{"formula": "mercury polonide (HgPo)", "sg": "Fm-3m, no. 225", "xc": "DFT-PBEsol", "conventional cell volume (Z = 4) [Å³]": 234.1}
{"formula": "La3MgBi5 intermetallic", "sg": "P63/mcm, no. 193", "xc": "DFT-r2SCAN", "conventional cell volume [Å³]": 554.2, "number of atoms in the cell": 18}
{"formula": "gadolinium bismuth iron oxide (GdBiFe2O6)", "sg": "Pmc21, no. 26", "xc": "r2SCAN+U", "conventional cell volume (Z = 2) [Å³]": 236.0}
{"formula": "Mg2NbPd3 intermetallic", "sg": "P4/mmm, no. 123", "xc": "DFT-PBEsol", "conventional cell volume [Å³]": 93.12, "number of atoms in the cell": 6}
{"formula": "CdSb", "sg": "Pbca", "xc": "SCAN", "conventional cell volume [Å³]": 458.7, "number of formula units Z": 8}
{"formula": "TaRb3SeTe3", "sg": "R3m, no. 160", "xc": "PET-OMat-S (machine-learned potential)", "conventional cell volume (hexagonal axes, 24 atoms) [Å³]": 1052}
{"formula": "Si2S3Se", "sg": "P1, no. 1", "xc": "rVV10", "remark": "doubtful: it relaxed to a cell whose proportions differ from the given one's by over 8%", "conventional cell volume [Å³]": 152.5, "number of formula units Z": 1}
{"formula": "ZrHf4S6Se4", "sg": "P3m1, no. 156", "xc": "rVV10", "conventional cell volume [Å³]": 359.7, "number of formula units Z": 1}
{"formula": "half-Heusler IrTiSb", "xc": "DFT (LDA)", "conventional cell volume [Å³]": 221.8, "number of formula units Z": 4}
{"formula": "cesium magnesium tin telluride (Cs2MgSnTe4)", "sg": "I-42m, no. 121", "xc": "DFT (LDA)", "conventional cell volume [Å³]": 585.8, "number of atoms in the cell": 16, "volume per atom [Å³]": 36.61}
{"formula": "GaNaSiO4", "sg": "Pna21, no. 33", "xc": "DFT-r2SCAN", "conventional cell volume (Z = 4) [Å³]": 372.1}
{"formula": "Ti4MnFe2Pd", "sg": "P4/mmm", "xc": "DFT-PBEsol", "conventional cell volume [Å³]": 105.4, "number of formula units Z": 1, "volume per atom [Å³]": 13.18}
{"formula": "Mg3Hg2Se4Te", "sg": "Imm2, no. 44", "xc": "DFT-PBEsol", "conventional cell volume [Å³]": 569.3, "number of formula units Z": 2}
{"formula": "D022 Ni3Ta", "sg": "I4/mmm, no. 139", "xc": "PET-OMat-S (machine-learned potential)", "conventional cell volume [Å³]": 98.50, "number of atoms in the cell": 8}
{"formula": "ZnMg2As2P4", "sg": "P-42m, no. 111", "xc": "DFT (LDA)", "conventional cell volume (Z = 1) [Å³]": 189.2}
{"formula": "manganese vanadium telluride (Mn2VTe5)", "sg": "C2, no. 5", "xc": "r2SCAN+rVV10", "conventional cell volume [Å³]": 861.1, "number of formula units Z": 4}